First-principles data

Crystal	Space group	Case	Theory	Formation energy [eV/atom]
Cu₂AgF₆	C2/m, monoclinic	-	r²SCAN	-1.7
Ni₃MnTe₃Se	R3m, rhombohedral	-	PBEsol	-0.2
LuB₂C₂	P4/mbm, tetragonal	-	r²SCAN	-0.5
EuRbO₂	R-3m, rhombohedral	-	r²SCAN	-2.6
Hg₃AuCa	I4mm, tetragonal	-	SOGGA11	-0.4
La3Pd7Ge4	Immm	-	r²SCAN	-0.8
PdVTa	P4mm, tetragonal	superlattice period 1 + 1	PBEsol	-0.2
Lu7Ni2Te2	Imm2	-	PBEsol	-0.7
Ca4AsCl5	Cmmm	-	r²SCAN	-2.4
Be₈W₃Nb	P3m1, trigonal	-	r²SCAN	-0.3
Pt5Au	P4/mmm	-	MS0	0.0
Bi₂BaO₄	P-1, triclinic	-	r2SCAN+rVV10	-1.8